Crystal; Symmetry; Case; Theory; Remark; Result
tetragonal BaOs₂O₆; P4/m; -; r2SCAN meta-GGA; -; volume 12.9 Å³ per atom
hexagonal CrV₃O₉; P6₃/mmc; -; HSE06 hybrid DFT; -; computed band gap 3.32 eV
monoclinic As₇TeO₂₀; C2; -; r2SCAN meta-GGA; -; volume 13.1 Å³ per atom
In(001) deposited on Ag₂ZnSiS₄(010); -; -; r2SCAN+rVV10; this method failed a lab check: work of separation; work of separation 0.54 J/m²
RuAlO4; P21/c; -; r2SCAN meta-GGA; -; "density of states within about 0.4 eV of the Fermi level 0.253 states/eV per atom; spin polarisation near the Fermi level 31.61 %; largest spin moment on one atom 1.629 μB"
tetragonal MgHf₆In; P4/mmm; -; r2SCAN meta-GGA; -; "interband ε2 (3 eV) 13; interband ε2 (5 eV) 6.0"
tetragonal La₆Sn₃O₂; I4/mmm; -; r2SCAN meta-GGA; -; states at Fermi level with spin-orbit coupling 0.48 per eV per atom
α-Al2O3; R-3c; N on O's site next to interstitial Cu; r2SCAN meta-GGA; N_O–Cu_i(+5) may not be converged; binding energy (positive if they attract) (N_O(+3) + Cu_i(+2) → N_O–Cu_i(+5)) -1.51 eV
monoclinic Pd₃Fe₂Co; Cm; -; BEEF-vdW; -; "density of states within about 0.2 eV of the Fermi level 0.785 states/eV per atom; spin polarisation near the Fermi level -65.62 %; largest spin moment on one atom 2.871 μB"
LiTlNd2Mo4O16; C2/c; Nb on Mo's site, site 8f at 0.02 0.06 0.09; r2SCAN with HSE06 band edges; further charges may be stable; "unpaired electrons (charge 0) 1; unpaired electrons (charge -1) 0.00"
Fm-3m Be2C(111) on R-3m RbLaSe2(0001); -; -; r2SCAN+rVV10; -; "work of separation 0.18 J/m²; shortest distance across 3.31 Å; interface dipole 0.37 eV"
orthorhombic Zn₂NI; Pnma; -; r2SCAN meta-GGA; -; formation energy -0.34 eV per atom
amorphous Si52Al29Zr10B9 oxynitride with 16% N; -; -; r2SCAN+rVV10; a learned potential made the glass; "harmonic heat capacity (100 K) 0.229 J/(g K); harmonic heat capacity (150 K) 0.374 J/(g K); harmonic heat capacity (200 K) 0.499 J/(g K); harmonic heat capacity (250 K) 0.604 J/(g K); harmonic heat capacity (300 K) 0.690 J/(g K); harmonic heat capacity (400 K) 0.817 J/(g K)"
trigonal Cu₂ScCrO₄; P3̄m1; -; r2SCAN+U; -; "mean phonon frequency (Cu) 159 cm-1; mean phonon frequency (Sc) 294 cm-1; mean phonon frequency (Cr) 300 cm-1; mean phonon frequency (O) 483 cm-1"
beta-InSe; P63/mmc; sheet, 1 layer; r2SCAN+rVV10; -; cleavage energy 0.24 J/m²
CaRuIrC2; I-4m2; 99Ru Mössbauer spectrum; r2SCAN meta-GGA; -; "isomer shift against Ru metal (Ru) -0.35 mm/s; quadrupole coupling (Ru) 0.59 mm/s; field gradient Vzz (Ru) 7.68 ×10²¹ V/m²; field gradient's asymmetry (Ru) 0.00"
monoclinic Li₂CeTmSe₄; P2/m; -; HSE06 hybrid DFT; 4f levels left out; computed band gap 2.40 eV
orthorhombic RbCdGaF₆; Imma; -; r2SCAN + spin-orbit coupling; -; "valence spin splitting 0.00 meV; valence spin splitting coefficient α 0.00 eV Å; conduction spin splitting 0.00 meV; conduction spin splitting coefficient α 0.00 eV Å"
triclinic ZnGa₂SeS₃; P1; -; r2SCAN meta-GGA; signs depend on the cell's orientation; "second-harmonic coefficient (d33) -0.74 pm/V; second-harmonic coefficient (d16) -0.59 pm/V; second-harmonic coefficient (d22) -0.56 pm/V; second-harmonic coefficient (d12) 0.34 pm/V"
cubic ZnTa₂N₄; Fd3̄m; holes; HSE06 + spin-orbit coupling; -; "Seebeck coefficient at 600 K (doping 1e+18 per cm³) 614 μV/K; Seebeck coefficient at 600 K (doping 1e+19 per cm³) 418 μV/K; Seebeck coefficient at 600 K (doping 1e+20 per cm³) 242 μV/K; Seebeck coefficient at 600 K (doping 1e+21 per cm³) 128 μV/K"
trigonal Ti₃O(0001); P312; terminated by 2 O over 3 Ti; r2SCAN meta-GGA; -; work function 4.58 eV
Mn6CoRu; Cmmm; -; r2SCAN meta-GGA; -; "field gradient Vzz (Co) -1.06 ×10²¹ V/m²; field gradient's asymmetry (Co) 0.35; quadrupole coupling size (Co) 10.7 MHz; highest NQR line (Co) 2.27 MHz; field gradient Vzz (Ru) 0.79 ×10²¹ V/m²; field gradient's asymmetry (Ru) 0.04"
Y4Ga2Ge5; P2/m; -; r2SCAN meta-GGA; -; "unscreened plasma energy of free electrons 3.87 eV; least unscreened plasma energy over polarisations 3.20 eV; lowest plasmon 14.96 eV; plasmonic quality −ε1/ε2 at 633 nm 0.06; sunlight absorbed by an opaque piece 44 %; daylight through a 10 nm film 21 %"
rhombohedral Rb₄ScNp₃Te₈; R3̄m; -; r2SCAN+rVV10; -; "energy above hull 11 meV/atom; cohesive energy 4.08 eV/atom; density 5.85 g/cm³; formation energy with spin-orbit coupling -1.385 eV/atom"
orthorhombic Y₃Au₄In₂; Amm2; -; r2SCAN meta-GGA; -; "colour CIELAB (L*) 79; colour CIELAB (a*) 0.00; colour CIELAB (b*) 5; colour CIELAB (C*) 5"
AgSbTe2; Pnma; -; DFT (PBEsol); -; computed smallest direct gap 0.737 eV
NbSe₃(101̄) deposited on HoHg(110); -; -; r2SCAN+rVV10; -; "work of separation 1.74 J/m²; shortest distance across 2.81 Å; contact potential 0.967 eV"
B1 ZrC; -; -; r2SCAN with spin-orbit coupling; -; inversion energy by r2SCAN (negative if inverted) -1.69 eV
Y3ONS2; C2/m; electrons; HSE06 + spin-orbit coupling; -; "highest power factor over relaxation time (300 K) 9.0 ×10¹⁰ W/(m K² s); highest power factor over relaxation time (600 K) 18 ×10¹⁰ W/(m K² s); highest power factor over relaxation time (900 K) 28 ×10¹⁰ W/(m K² s)"
trigonal Co₂Ga₃; P3̄m1; -; r2SCAN meta-GGA; -; formation energy -0.16 eV per atom
Cs2BaNpO5; Immm; -; r2SCAN meta-GGA; -; "energy above hull 29 meV/atom; cohesive energy 5.16 eV/atom; density 6.41 g/cm³; formation energy with spin-orbit coupling -2.748 eV/atom"
RuOI2; Immm; -; r2SCAN+rVV10; -; net magnetic moment 0.00 μB per atom